Simulation summary

antiperovskite Ag₃SI (#221) by DFT (PBE) -> cell volume (5 atoms) 124.3 Å³, volume per atom 24.86 Å³